Calculated properties

Within HISS, CoRhFeGa in Pmmm is found to have a magnetic moment per atom of 1.31 μB per atom.
BaSr3Pd in Cmc21, No. 36 was studied in r2SCAN+rVV10, where its magnetic moment per atom equals 0.06 μB per atom.
Cd3PI3 in Cmc21 was studied in r²SCAN, where its magnetic moment per atom equals 0.00 μB per atom.
Within r2SCAN+rVV10, K2YUTe4 in P2/m is found to have a magnetic moment per atom of 0.00 μB per atom.
CaYCo in Cmcm, No. 63 (AFM stacking of FM (001) layers) was studied in r²SCAN, where its magnetic moment per atom equals 0.00 μB per atom.
Within rVV10, Pd3CoAg2 in P4/mmm, No. 123 is found to have a magnetic moment per atom of 0.41 μB per atom.
BaZn15S16 in P63mc, No. 186 was studied in r2SCANh, where its magnetic moment per atom equals 0.00 μB per atom.
MgCdZnO3 in P3m1, No. 156 was studied in r²SCAN, where its magnetic moment per atom equals 0.00 μB per atom.
Ag3Cl3F2 in Cm, No. 8 was studied in r²SCAN, where its magnetic moment per atom equals 0.00 μB per atom.
Within r2SCAN+rVV10, In4As2Se9 in P31m, No. 157 is found to have a magnetic moment per atom of 0.00 μB per atom.
Within r²SCAN, CdZn4O5 in I-4, No. 82 is found to have a magnetic moment per atom of 0.00 μB per atom.
Within r²SCAN, MnAsSe in P21/c, No. 14 is found to have a magnetic moment per atom of 0.44 μB per atom.